Computed values

| Compound | Space group | Functional | Result |
|---|---|---|---|
| GaAgGeSiP4 | I-4 | r²SCAN+rVV10 | theoretical density 4.19 g/cc; energy relative to the most stable decomposition products 14 meV per atom; cohesion energy 3.85 eV atom⁻¹ |
| Pna21 ZnCl2(010) on F-43m ZnTe(110) | - | r²SCAN+rVV10 | work per unit area to separate the interface into two free surfaces 0.41 J/m²; closest atomic contact across the interface 2.33 Å; interfacial dipole energy 1.25 eV |
| URbOBr4 | C2/m | r²SCAN+rVV10 | O 2p orbital occupancy per atom 4.4; centroid of the occupied O 2p PDOS (E_VBM = 0) -3.75 eV; Br 4p orbital occupancy per atom 5.3; centroid of the occupied Br 4p PDOS (E_VBM = 0) -1.71 eV |
| CsGeSbI6 | P-31m | revPBE0 | calculated Eg 1.39 eV |
| MgAuGa | F-43m | r2SCAN | absorption cross section per particle volume (C_abs/V) for a small sphere immersed in water, 400 to 700 nm 37 μm²/μm³; absorption cross section per particle volume (C_abs/V) for a small sphere immersed in water, 700 to 1350 nm 2.1 μm²/μm³ |
| Ra2CmRuO6 | Fm-3m | r2SCAN | energy above the hull (EAH) 0.0 meV per atom; cohesion energy 5.59 eV atom⁻¹; theoretical density 9.58 g/cc; net magnetisation 4 μB per formula unit; E_form (SOC) -2.584 eV atom⁻¹ |
| Mg4Sr | I4/m | r2SCAN | Sr 4d PDOS at EF (states/eV/Sr atom) 0.85 |
| AlGa2Ti | I4/mmm | r2SCAN | Vzz(Ti) -1.19 ×10²¹ V/m²; η of the EFG at Ti 0.00; absolute value of eQV_zz/h at the titanium nucleus 7.10 MHz; position of the highest-frequency peak in the titanium NQR spectrum 1.52 MHz; Vzz(Ga) -4.46 ×10²¹ V/m²; η of the EFG at Ga 0.00 |